We ran r2SCANh on WPt8Ba8Te7O48 (P312) and found that its calculated E_g^SOC is 3.11 eV, its mass per unit volume is 6.77 g/cm³ and its decomposition energy (negative if stable) is 14 meV/atom.

We ran DFT-LDA on the (103) inverse spinel magnesium indium sulfide surface (Imma) and found that its surface formation energy is 0.67 J m⁻².

We ran hybrid DFT (HSE06) on BeRb2O2 (C2/m) and found that its calculated direct band gap is 3.72 eV and its calculated E_g^SOC is 3.63 eV.

When Ti2SiMoC4 (P3m1) (-3% biaxial strain in the (0001) plane) is calculated with TPSS, the electronic DOS in a window of about ±0.4 eV centered on the Fermi energy is 0.359 states/eV per atom.

We ran r2SCAN with HSE06 band edges on Cl incorporated on the O sublattice in Bi3SbO7 (P-1) (crystallographic site 2i, (x, y, z) = (0.47, 0.38, 0.18)) and found that its (+/-) CTL above the VBM is 2.57 eV and its (+/-) CTL below the CBM is 0.96 eV.

When Pb substituting for Ga (next to 1 As and 3 P) in Ga6P2As3Sb (Pm) (1 in 12) is calculated with hybrid DFT (HSE06), the calculated energy gap between occupied and unoccupied states is 0.000 eV.

We ran PBEsol, with independent particles on PbMgAc (I4/mmm) (gap: HSE06, wavelength: 365, period: 100, width: 30, height: 150) and found that its thin-film refractive index (n) at λ = 365 nm is 2.17 and its film extinction coefficient at 365 nm is 3.31.

We ran r2SCAN+U on Np2TlBr8 (P-1) and found that its DOS at the Fermi level is 0.31 per eV per atom.

We ran DFT (r2SCAN) on Mg5Pd4Ga (P4/mmm) and found that its unscreened Drude plasma energy is 6.44 eV, its unscreened plasma energy (minimum over polarisation directions) is 5.89 eV, its position of the lowest plasmon resonance is 7.97 eV, its localized surface plasmon resonance quality factor −ε_1/ε_2 at 633 nm is 1.3, its solar-weighted absorptance of an optically thick sample is 22 % and its luminous transmittance of a 10 nm thick film is 35 %.

When RhRuMoW (Pmmm) is calculated with DFT (r2SCAN), the shear modulus is 144 GPa, the elastic modulus is 374 GPa, the Poisson's ratio (μ) is 0.30, the mass per unit volume is 13.8 g/cm³, the bulk modulus B is 307 GPa and the universal elastic anisotropy index is 1.1.

We ran DFT (r2SCAN) on KGaGeO4 (P31c) and found that its closest Ge–O contact distance is 1.73 angstrom, its closest Ga–O contact distance is 1.82 angstrom and its closest K–O contact distance is 2.93 angstrom.

When La4SbSeS2 (P2/m) is calculated with r2SCAN+rVV10, the N(E_F) with SOC is 0.44 per eV per atom.